DFT results

Calculations on an indium substitutional on cadmium in CdF2 in P42/mnm (1 in 8) with r²SCAN yield a length of lattice vector a of 5.115 Å, a length of lattice vector c of 3.522 Å, a mean distance between the dopant and its 6 nearest neighbours of 2.127 Å and a change in average atomic volume of 0.666 %.

Calculations on Ba2Nb5O9 in P4/mmm (+1% biaxial strain in the (001) plane) with GGA-PBEsol yield a DOS near EF (about ±0.4 eV) of 0.211 states/eV per atom, a strain energy per atom of 3.562 meV per atom and an average of the two in-plane principal stresses (tension taken as positive) of 4.273 GPa.

Calculations on Si vacancy in Zn2SnSiAs4 in I-4 (in the growth that favours it most) with r2SCAN with HSE06 band edges yield a formation energy E_f of the defect with charge +2 for a Fermi level at the top of the valence band of 1.84 eV, a formation energy E_f of the defect with charge 0 for a Fermi level at the top of the valence band of 1.48 eV, a formation energy E_f of the defect with charge -1 for a Fermi level at the top of the valence band of 3.01 eV, a formation energy E_f of the defect with charge -3 for a Fermi level at the top of the valence band of 5.21 eV and a formation energy E_f of the defect with charge -4 for a Fermi level at the top of the valence band of 6.64 eV.

Calculations on Ca2Ag12Ga5 in R-3m with r²SCAN yield a mean Bader atomic volume of calcium of 15.1 Å3, a mean Bader atomic volume of silver of 20.3 Å3 and a mean Bader atomic volume of gallium of 16.8 Å3.